{"formula": "Ni2FeV3(PO4)6", "sg": "P1", "xc": "r2SCAN+U", "gap slope with pressure [meV/GPa]": -12.3, "calculated gap slope with log volume [eV]": 1.83, "calculated least direct gap slope with log volume [eV]": 1.82, "log moment slope with log volume": 0.08, "hydrostatic bulk modulus [GPa]": 149}
{"formula": "BaB12H12", "sg": "P31c", "xc": "r²SCAN", "gap slope with pressure [meV/GPa]": 70.9, "calculated gap slope with log volume [eV]": -1.29, "calculated least direct gap slope with log volume [eV]": -1.34, "hydrostatic bulk modulus [GPa]": 18.2}
{"formula": "CaYCuSe2S", "sg": "Cmcm", "xc": "r²SCAN", "gap slope with pressure [meV/GPa]": -20.8, "calculated gap slope with log volume [eV]": 1.24, "calculated least direct gap slope with log volume [eV]": 0.03, "hydrostatic bulk modulus [GPa]": 59.6}
{"formula": "ZnGaAlS4", "sg": "I-4", "xc": "r²SCAN", "gap slope with pressure [meV/GPa]": 75.6, "calculated gap slope with log volume [eV]": -3.87, "calculated least direct gap slope with log volume [eV]": -3.87, "hydrostatic bulk modulus [GPa]": 51.3}
{"formula": "C10H18O4", "sg": "P-1", "xc": "r2SCAN+rVV10", "gap slope with pressure [meV/GPa]": -113, "calculated gap slope with log volume [eV]": 1.44, "calculated least direct gap slope with log volume [eV]": 1.18, "hydrostatic bulk modulus [GPa]": 12.8}
{"formula": "Mg2NiO3", "sg": "P-3m1", "xc": "r2SCAN+U", "gap slope with pressure [meV/GPa]": 7.8, "calculated gap slope with log volume [eV]": -1.41, "log moment slope with log volume": -0.01, "hydrostatic bulk modulus [GPa]": 181}
{"formula": "Ba8SrSb6", "sg": "R-3", "xc": "r2SCAN+rVV10", "gap slope with pressure [meV/GPa]": -85.8, "calculated gap slope with log volume [eV]": 2.47, "calculated least direct gap slope with log volume [eV]": 2.61, "hydrostatic bulk modulus [GPa]": 28.8}
{"formula": "cubic antiperovskite Na3OCl", "xc": "r²SCAN", "gap slope with pressure [meV/GPa]": 84.3, "calculated gap slope with log volume [eV]": -3.15, "calculated least direct gap slope with log volume [eV]": -3.15, "hydrostatic bulk modulus [GPa]": 37.3}
{"formula": "CdP2", "sg": "Pna21", "xc": "r²SCAN", "gap slope with pressure [meV/GPa]": 1.9, "calculated gap slope with log volume [eV]": -0.12, "calculated least direct gap slope with log volume [eV]": -1.73, "hydrostatic bulk modulus [GPa]": 61.9}
{"formula": "Sc7CBr12", "sg": "R3", "xc": "r2SCAN+rVV10", "gap slope with pressure [meV/GPa]": -27.2, "calculated gap slope with log volume [eV]": 0.88, "calculated least direct gap slope with log volume [eV]": 0.49, "log moment slope with log volume": 2.53, "hydrostatic bulk modulus [GPa]": 32.5}
{"formula": "Ca2CeThAs4", "sg": "P2/m", "xc": "r2SCAN+rVV10", "gap slope with pressure [meV/GPa]": 9.2, "calculated gap slope with log volume [eV]": -0.61, "calculated least direct gap slope with log volume [eV]": -1.06, "hydrostatic bulk modulus [GPa]": 66.2}
{"formula": "K2CdPt2O6", "sg": "C2/m", "xc": "r²SCAN", "gap slope with pressure [meV/GPa]": 28.5, "calculated gap slope with log volume [eV]": -2.33, "calculated least direct gap slope with log volume [eV]": -2.26, "hydrostatic bulk modulus [GPa]": 81.5}
{"formula": "C6H7N3", "sg": "P21/c", "xc": "r2SCAN+rVV10", "gap slope with pressure [meV/GPa]": -67.4, "calculated gap slope with log volume [eV]": 0.80, "calculated least direct gap slope with log volume [eV]": 0.57, "hydrostatic bulk modulus [GPa]": 11.8}
{"formula": "Tm2OS2", "sg": "P21/c", "xc": "r²SCAN", "remark": "4f levels left out", "gap slope with pressure [meV/GPa]": -17.0, "calculated gap slope with log volume [eV]": 1.75, "calculated least direct gap slope with log volume [eV]": 2.28, "hydrostatic bulk modulus [GPa]": 103}
{"formula": "MgMn5O8", "sg": "I-4m2", "xc": "r2SCAN+U", "gap slope with pressure [meV/GPa]": -16.0, "calculated gap slope with log volume [eV]": 2.24, "calculated least direct gap slope with log volume [eV]": 2.15, "log moment slope with log volume": 0.19, "hydrostatic bulk modulus [GPa]": 140}
{"formula": "C9H9Br2CuN2", "sg": "C2/m", "xc": "r2SCAN+rVV10", "gap slope with pressure [meV/GPa]": 17.8, "calculated gap slope with log volume [eV]": -0.28, "calculated least direct gap slope with log volume [eV]": -0.73, "hydrostatic bulk modulus [GPa]": 16.0}
{"formula": "K2Li(SCN)3", "sg": "Pna21", "xc": "r²SCAN", "gap slope with pressure [meV/GPa]": -75.4, "calculated gap slope with log volume [eV]": 1.29, "calculated least direct gap slope with log volume [eV]": 1.18, "hydrostatic bulk modulus [GPa]": 17.1}
{"formula": "ZnO", "sg": "I4cm", "xc": "r²SCAN", "gap slope with pressure [meV/GPa]": 10.7, "calculated gap slope with log volume [eV]": -1.41, "calculated least direct gap slope with log volume [eV]": -1.41, "hydrostatic bulk modulus [GPa]": 132, "experiment": "ZnO (P63mc): bulk modulus 144.7 GPa (optical interferometry); ZnO (wurtzite, P63mc): pressure slope of the gap 23.6 meV/GPa (powder, A-exciton ground state, micron-size particles, optical absorption)"}
{"formula": "AgPbOBr", "sg": "P4/nmm", "xc": "r2SCAN+rVV10", "gap slope with pressure [meV/GPa]": -1.8, "calculated gap slope with log volume [eV]": 0.03, "calculated least direct gap slope with log volume [eV]": 0.03, "hydrostatic bulk modulus [GPa]": 16.3}
{"formula": "ZnCoO3", "sg": "C2/c", "xc": "r2SCAN+U", "gap slope with pressure [meV/GPa]": -17.0, "calculated gap slope with log volume [eV]": 2.94, "calculated least direct gap slope with log volume [eV]": 2.79, "log moment slope with log volume": 1.21, "hydrostatic bulk modulus [GPa]": 173}
{"formula": "double perovskite Sr2ScOsO6", "xc": "r²SCAN", "gap slope with pressure [meV/GPa]": -8.1, "calculated gap slope with log volume [eV]": 1.37, "calculated least direct gap slope with log volume [eV]": 1.10, "log moment slope with log volume": 0.15, "hydrostatic bulk modulus [GPa]": 169}
{"formula": "C2H8N4O4Se", "sg": "P-1", "xc": "r2SCAN+rVV10", "gap slope with pressure [meV/GPa]": -100, "calculated gap slope with log volume [eV]": 1.68, "calculated least direct gap slope with log volume [eV]": 0.84, "hydrostatic bulk modulus [GPa]": 16.8}
{"formula": "Na5Co2S4Br", "sg": "I4mm", "xc": "r²SCAN", "gap slope with pressure [meV/GPa]": -26.5, "calculated gap slope with log volume [eV]": 0.95, "calculated least direct gap slope with log volume [eV]": 0.78, "log moment slope with log volume": 0.27, "hydrostatic bulk modulus [GPa]": 36.0}
{"formula": "YAlTeO6", "sg": "P-31c", "xc": "r²SCAN", "gap slope with pressure [meV/GPa]": 42.0, "calculated gap slope with log volume [eV]": -6.80, "calculated least direct gap slope with log volume [eV]": -7.18, "hydrostatic bulk modulus [GPa]": 162}